α-GaF3, electrons by r2SCAN + SOC -> peak thermoelectric power factor per relaxation time at 300 K 3.0 ×10¹⁰ W/(m K² s), peak thermoelectric power factor per relaxation time at 600 K 8.3 ×10¹⁰ W/(m K² s), peak thermoelectric power factor per relaxation time at 900 K 15 ×10¹⁰ W/(m K² s)
Co4Fe, (0001) film, approx. thickness: 8 Å, orientation: {111} (parent cubic basis) by WC -> net magnetization 1.95 μ_B/atom
GaZn2BaSi in I4mm, No. 107 by r²SCAN -> main component Vzz of the EFG tensor at Si 1.30 ×10²¹ V/m², η of the EFG at Si 0.00
Ba2Pd(AsO4)2 in C2/m, (20-1) surface, ending in Ba over O, from the bulk band edges by HSE06 -> surface electron affinity χ 1.94 eV
orthorhombic YSi(001)/orthorhombic Ca3VN3(001) interface by r2SCAN+rVV10 (remark: this method failed a lab check: work of separation) -> ideal work of separation (W_sep) 1.42 J m⁻²
B20 FeGe in P2_13, No. 198 by LDA -> net magnetization 0.00 μ_B/atom; vs measured: saturation moment per atom 0.5 μB (B20, bulk, field-saturated helimagnet)
AlAgS2 in P-4m2, No. 115 by r2SCANh (remark: doubtful: it includes the strain energy of another functional's geometry) -> energy relative to the I-42d ordering 38.83 meV per atom
Ti4RhPd in P4/mmm, -1% biaxial strain in the (001) plane by PBEsol -> lowest ω_opt(Γ) (< 0 if imaginary) 104.2 cm^-1
YCaLiBr6 in P-31c, No. 163, chromium incorporated on the lithium sublattice by r2SCAN+rVV10 with HSE06 band edges -> unpaired-spin count for q = +2 3, unpaired-spin count for q = +1 4, unpaired-spin count for q = 0 5
Ba2ZnSn2 in C2/m by r²SCAN -> interband ε2 at 0.5 eV 10, interband ε2 at 0.75 eV 11, interband ε2 at 1 eV 12, interband ε2 at 1.25 eV 19, interband ε2 at 1.5 eV 19, interband ε2 at 2 eV 25
Cmcm SrSn(010) on P63/mmc MoSe2(0001) by r2SCAN+rVV10 with HSE06 band edges (remark: this method failed a lab check: a barrier's change between two metals on one substrate) -> ΦBn 0.358 eV, ΦBp 1.04 eV
ScMgCsS3 in Cmcm, No. 63 by HSE06 -> calculated band gap 3.30 eV
Mg4SiGeSe8 in F-43m, No. 216 by CAM-B3LYP -> atomic volume 22.5 Å³/atom
NbCs2Cl6 in Fm-3m, No. 225 by r2SCAN+rVV10 shifted to the HSE06 gap -> long-wavelength index of refraction 1.91, high-frequency relative permittivity 3.64, 589 nm refractive index 1.63, direct absorption onset at α = 1 μm⁻¹ 1.70 eV, calculated offset of the absorption onset above the band gap 0.11 eV, direct absorption onset at α = 10 μm⁻¹ 1.70 eV
BiHgSb in P2_1/m, No. 11 by r2SCAN+rVV10 -> reflectivity for light of wavelength 450 nm 58 %, reflectivity for light of wavelength 550 nm 57 %, reflectivity for light of wavelength 633 nm 51 %, reflectivity for light of wavelength 650 nm 50 %
Al10Ni2Ca in Cmcm, No. 63 by r²SCAN -> number of electrons in occupied 3d states per Ni atom 8.9, normalized first moment of the occupied Ni 3d projected density of states about EF -2.85 eV, number of electrons in occupied 3p states per Al atom 2.3, normalized first moment of the occupied Al 3p projected density of states about EF -4.43 eV
LuBiO3 in R-3 by r²SCAN -> number of electrons in occupied 5d states per Lu atom 1.2, band center ε_5d − E_VBM of occupied Lu states -3.11 eV, number of electrons in occupied 4f states per Lu atom 14, band center ε_4f − E_VBM of occupied Lu states -2.33 eV, number of electrons in occupied 6s states per Bi atom 1.7, band center ε_6s − E_VBM of occupied Bi states -8.28 eV
AgMg2P2O8 in P-1, No. 2 by r²SCAN -> ρ_calc 3.78 g cm⁻³, formation energy ΔEcp relative to the most competing phases 10 meV per atom, E_coh per atom 5.13 eV/atom
AgYTe2 in P-42_1m, No. 113, hydrogen interstitial by r2SCAN+rVV10 with HSE06 band edges -> zero-phonon line energy E_ZPL for capture of a hole by the defect with charge 0 0.77 eV, structural relaxation energy after a defect of charge 0 captures a hole 0.67 eV
Rh2Ba8F in C2/m, No. 12 by r2SCAN+rVV10 -> stiffness coefficient c11 21.1 GPa, stiffness coefficient c12 3.8 GPa, stiffness coefficient c13 1.9 GPa, stiffness coefficient c22 21.4 GPa, stiffness coefficient c23 8.2 GPa, stiffness coefficient c33 19.6 GPa
ScAcSrO4 in I4mm, No. 107 by HSE06 -> calculated smallest direct band-gap energy Eg,dir 4.94 eV, calculated band gap with SOC 4.83 eV, calculated direct band gap with SOC 4.85 eV
YFeRuGe2 in I-4m2, 99Ru Mössbauer spectrum by r²SCAN -> Ru isomer shift δ (vs. Ru metal) -0.43 mm/s, Ru quadrupole coupling constant 0.03 mm/s, main component Vzz of the EFG tensor at Ru 0.38 ×10²¹ V/m², η of the EFG at Ru 0.43
(100)-oriented CrB-type VB surface, d_slab = 4.5 Å by LDA -> calculated band gap 0.00 eV; vs measured: bulk VB (Cmcm): band gap 0 eV (metallic, no gap)
Ta2Hf2C3N in P4/mmm, No. 123 by r²SCAN -> ρ_calc 13.83 g cm⁻³, formation energy ΔEcp relative to the most competing phases 42 meV per atom, electronic DOS g(EF) 0.27 per eV per atom